{"compound": "Li4TaN3", "space_group": "Ibca, #73", "method": "DFT-r2SCAN", "bulk modulus B_0 [GPa]": 90}
{"compound": "Li2NbAsO6", "space_group": "R-3, #148", "method": "DFT (LDA)", "remark": "doubtful: it includes the strain energy of another functional's geometry", "E_f [eV per atom]": -2.41}